Computed values

Sr2GeS4 in #4; r2SCAN meta-GGA; magnetic moment per formula unit: 0.00 μB
SbCl3 in #194; r²SCAN+rVV10; magnetic moment per formula unit: 0.00 μB